Simulation summary

crystal	space group	theory	remark	result
tetragonal AlIr2MnY	I-4m2	r2SCAN	not the ground state	lowest optical phonon frequency at Γ (imaginary shown as negative) 95.17 1/cm
tetragonal ZnCdS2	P-4m2	r2SCAN	-	B/G ratio 2.83; P-wave velocity VP 4.74 km s⁻¹; speed of sound (transverse waves) 2.32 km s⁻¹; mean acoustic wave velocity 2.61 km s⁻¹; θ_Debye 276 K; minimum phonon thermal conductivity 0.66 W m-1 K-1